Computed values

Formula  Space group  Functional  Result
Al6P5As  C222  PET-OMat-S (machine-learned potential)  conventional cell volume (Z = 2) 511.1 Å³
Co5NbTi6  Immm  r²SCAN  conventional cell volume (24 atoms) 332.9 Å³
MgMnO4Si olivine  -  r2SCAN+U  conventional cell volume (Z = 4) 309.7 Å³; volume per atom 11.06 Å³
CdCl4Na2  Cmmm  BEEF-vdW  conventional cell volume 362.4 Å³; number of formula units Z 2; volume per atom 25.88 Å³
AsCu2NaSe4  P-42m  PET-OMAD-S (machine-learned potential)  conventional cell volume 187.6 Å³; number of formula units Z 1
CNZr2  C2/m  r²SCAN  conventional cell volume (Z = 4) 201.1 Å³; volume per atom 12.57 Å³
B7NP6  I-4m2  GGA-PBEsol  conventional cell volume 299.6 Å³; number of atoms in the cell 28
F4K3Tl  Fmm2  r²SCAN  conventional cell volume 629.8 Å³; number of formula units Z 4
dolomite (C2CaMgO6)  -  r2SCAN+rVV10  conventional cell volume (hexagonal axes) 314.9 Å³; number of formula units Z 3; volume per atom 10.50 Å³
Pb2Rb2S3  I213  GGA-PBEsol  conventional cell volume (28 atoms) 1006 Å³; volume per atom 35.94 Å³
Ag2HgO4Si  Fmm2  r²SCAN  conventional cell volume (32 atoms) 459.8 Å³; volume per atom 14.37 Å³
Ca2HgSb  Fm-3m  PET-OMat-S (machine-learned potential)  conventional cell volume 451.6 Å³; number of atoms in the cell 16; volume per atom 28.22 Å³